formula & space group & case & theory & remark & ΔH$_f$ [eV/atom] \\
\hline
Fe5Co2 & I4/mmm & - & r2SCAN meta-GGA & - & -0.09 \\
CrV & Fd$\bar{3}$m & - & r2SCAN meta-GGA & - & 0.08 \\
HfZrSnC & P-6m2 & - & r2SCAN meta-GGA & - & -0.89 \\
Zr$_3$GeAs$_2$ & Immm & - & r2SCAN meta-GGA & - & -1.15 \\
Zn4Se3Te & Pmm2 & - & WC & doubtful: it includes the strain energy of another functional's geometry & -0.59 \\
Li2Zn2GeO5 & Pnma & no spin & r2SCAN meta-GGA & - & -1.87 \\
aluminium monosulfide & P6$_3$/mmc & - & HSE06+D3 & - & -0.97 \\
Cd$_3$PbTe$_4$ & R3m & - & LAK & doubtful: it includes the strain energy of another functional's geometry & -0.53 \\
InZn$_{13}$ & Fm$\bar{3}$c & - & r2SCAN meta-GGA & - & 0.01 \\
Cu$_2$Ir$_8$Sr$_3$BaSb$_6$ & Fmm2 & - & GGA-PBEsol & - & -0.39 \\
PrHIBr & P$\bar{3}$m1 & - & r2SCAN+rVV10 & - & -1.60 \\
Au$_3$Ag$_2$Sr & Cmcm & - & r2SCAN meta-GGA & - & -0.36 \\